compound  symmetry  theory  remark  result
tetragonal NaBOB  I-42m  r2SCAN meta-GGA  -  magnetic moment 0.00 μB/formula unit
tetragonal InAlBi2  I-42d  r2SCAN meta-GGA  -  total magnetic moment 0.00 μB per formula unit
triclinic AlZrMoS5  P1  r2SCAN+rVV10  the magnetic order is undecided  net moment 0.04 μB per formula unit
hexagonal BaPd3Al2  P6/mmm  r2SCAN meta-GGA  -  total spin moment per formula unit 0.00 μB
tetragonal K3NiO2  P4_2/mnm  r2SCAN meta-GGA  -  net magnetic moment 1.00 μB per formula unit
tetragonal Co2NiZnN  P4/mmm  r2SCAN meta-GGA  -  net magnetic moment per formula unit 3.12 μB
orthorhombic lead magnesium tungstate  Pmn2_1  r2SCAN meta-GGA  -  total spin moment 0.00 μB/formula unit
orthorhombic Na2SiAs2  Ibam  r2SCAN meta-GGA  -  total magnetic moment 0.00 μB/formula unit
Li4NiFe3O8  C2/m  r2SCAN meta-GGA  -  magnetic moment 0.00 μB per formula unit
triclinic MnGe2F6  P-1  rev-vdW-DF2  another spin order may be lower  magnetic moment 5.00 μB per formula unit
orthorhombic V6MnRu5  Immm  r2SCAN meta-GGA  -  net magnetic moment 3.69 μB/formula unit
orthorhombic cesium dibromoiodide  Pnma  r2SCAN+rVV10  -  magnetic moment 0.00 μB/formula unit